Simulation summary

Compound  Symmetry  Theory  Result
Co4NiVS8  R3m  r²SCAN  unit cell volume (hexagonal axes) 631.9 Å³; number of atoms in the cell 42
Zr4CN3  Pmmm  r²SCAN  unit cell volume 98.61 Å³; number of formula units Z 1; volume per atom 12.33 Å³
Al2Nb2C3  C2/m  PET-OMAD-S (machine-learned potential)  unit cell volume (14 atoms) 162.8 Å³
WCu3As4  Cm  r2SCAN+rVV10  unit cell volume (Z = 20) 2661 Å³
Cs2Na2HfTe4  C222  r2SCAN+rVV10  unit cell volume (18 atoms) 764.5 Å³; volume per atom 42.47 Å³
ScTe5  Cmcm  r2SCAN+rVV10  unit cell volume 808.3 Å³; number of formula units Z 4; volume per atom 33.68 Å³
ScHCl2  C2/m  r2SCAN+rVV10  unit cell volume 389.8 Å³; number of atoms in the cell 16
Cs2AuBi  Cmcm  GGA-PBEsol  unit cell volume (Z = 4) 677.7 Å³
LuYbAl2O6  P-3m1  GGA-PBEsol  unit cell volume (Z = 1) 111.4 Å³
Sr2HfSnO6  P4/mmm  GGA-PBEsol  unit cell volume (10 atoms) 135.7 Å³
NaPtB  P-6m2  r²SCAN  unit cell volume 50.37 Å³; number of formula units Z 1
VCu7Ge2  I4/mmm  MACE-MPA-0 (machine-learned potential)  unit cell volume (20 atoms) 288.5 Å³; volume per atom 14.42 Å³
Rb8Li8Mg7CrO16  P1  r²SCAN  unit cell volume (40 atoms) 560.0 Å³
RbBa2Cr2F11  I4/mmm  r2SCAN+U  unit cell volume (Z = 2) 536.0 Å³; volume per atom 16.75 Å³
Nb  Im-3m  vdW-DF-cx  unit cell volume 35.33 Å³; number of atoms in the cell 2
(C2H6O)(Cl2)  P2/c  r2SCAN+D4  unit cell volume 263.6 Å³; number of formula units Z 2; volume per atom 11.98 Å³
YAg2BiSe4  R-3m  r2SCAN+rVV10  unit cell volume (hexagonal axes, 24 atoms) 576.7 Å³; volume per atom 24.03 Å³
C12H23PSe  P-1  r2SCAN+rVV10  unit cell volume 617.2 Å³; number of atoms in the cell 74; volume per atom 8.340 Å³
face-centered cubic Ir  -  GGA-PBE  unit cell volume 57.98 Å³; number of atoms in the cell 4
In2GaP3  Cmc21  PET-OMat-S (machine-learned potential)  unit cell volume (Z = 4) 585.9 Å³
LiCaAuSn  F-43m  GGA-PBE  unit cell volume (16 atoms) 335.2 Å³
Ba2SrTi3O9  P4/mmm  rigid-ion Morse (force field)  unit cell volume (15 atoms) 188.6 Å³
Cr5Ge3B  P63/mcm  r²SCAN  unit cell volume 219.1 Å³; number of formula units Z 2
PtSiS  Pca21  HSE  unit cell volume 192.4 Å³; number of formula units Z 4
Ni3Ge2  R-3m  SevenNet-l3i5 (machine-learned potential)  unit cell volume (hexagonal axes) 395.9 Å³; number of atoms in the cell 30; volume per atom 13.20 Å³
Mg2NiP2  I4/mmm  r2SCAN+rVV10  unit cell volume (20 atoms) 316.2 Å³
LuAgTe2  P-3m1  GGA-PBEsol  unit cell volume 106.1 Å³; number of formula units Z 1; volume per atom 26.53 Å³
InGaAl2P4  Cm  PET-MAD-S 1.6 (machine-learned potential)  unit cell volume 346.5 Å³; number of atoms in the cell 16
Sr2ZrTiO6  I4/m  rigid-ion Morse (force field)  unit cell volume (20 atoms) 261.9 Å³
CsCl-type LiAg  -  r2SCAN+D3(BJ)  unit cell volume (Z = 1) 29.80 Å³; volume per atom 14.90 Å³
CoSnO3  R-3  GGA-PBEsol  unit cell volume (hexagonal axes) 336.4 Å³; number of atoms in the cell 30
RuMoSi4  P4/mmm  GGA-PBEsol  unit cell volume (6 atoms) 89.02 Å³